{"formula": "CsGdSiS4", "sg": "P212121", "xc": "r2SCAN", "integrated intensity of the strongest infrared band [km/mol per formula unit]": 403, "volume-normalised total infrared band strength [km/mol per Å³]": 11.31, "fraction of the total IR intensity in the strongest line [%]": 18, "highest zone-centre vibrational wavenumber excluding the longitudinal-optical (LO) shift [cm⁻¹]": 564}